Computed values

ordered Ga₀.₂₅Al₀.₇₅N (Pm), Mg-on-Ga substitution | DD-RSH-CAM (remark: further charges may be stable) | (0/−1) defect level above the top of the valence band: 1.22 eV | (0/−1) defect level below the bottom of the conduction band: 4.47 eV